First-principles data

InAlTe$_{2}$ (No. 15) by HSE06 hybrid DFT => theoretical bandgap energy 0.7 eV
Sr$_{5}$CaPb$_{2}$O$_{8}$ (No. 121) by HSE06 hybrid DFT => theoretical bandgap energy 2.5 eV
Ag$_{2}$HgCl$_{3}$I (No. 1) by DD-r2SCANH => theoretical bandgap energy 3.6 eV
Te$_{2}$Se (No. 186) by r2SCAN+rVV10 => theoretical bandgap energy 0.6 eV
RbTlHgTe2 (P2/c) by r2SCAN+rVV10 => theoretical bandgap energy 1.1 eV
In$_{3}$GaTe$_{2}$Se$_{2}$ (No. 6) by B3LYP => theoretical bandgap energy 1.2 eV
C$_{8}$H$_{21}$Cl$_{2}$NOPdS$_{2}$ (No. 2) by HSE06 hybrid DFT => theoretical bandgap energy 4.0 eV
GaSe$_{2}$ (No. 1), uniaxial strain ε = +0.8% along [100] by HSE06 hybrid DFT => theoretical bandgap energy 1.5 eV